{"formula": "Co5Cu", "sg": "Cmmm", "xc": "MEAM (force field)", "volume of the conventional unit cell [Å³]": 135.2, "number of atoms in the cell": 12, "volume per atom [Å³]": 11.27}
{"formula": "Ga2Cu2S3Se", "sg": "Cm", "xc": "rVV10", "volume of the unit cell [Å³]": 316.0, "number of formula units Z": 2}